Simulation summary

Within MS0, orthorhombic Sr4AuCu3 [#25] (fixed Ca4AuCu3 cell) is found to have a calculated energy gap of 0.00 eV.